- trirutile-type MgBi2O6: AM05 volume of the unit cell 232.1 Å³, number of formula units Z 2, volume per atom 12.89 Å³
- Ag9Cu in P2/m: hybrid DFT (HSE06) volume of the unit cell 171.9 Å³, number of atoms in the cell 10
- Ba5SrS2Se4 in C2/m: hybrid DFT (HSE06) volume of the unit cell 824.3 Å³, number of formula units Z 2
- MgIn2SiN4 in I-42m: MACE-MPA-0 (machine-learned potential) volume of the unit cell 211.1 Å³, number of formula units Z 2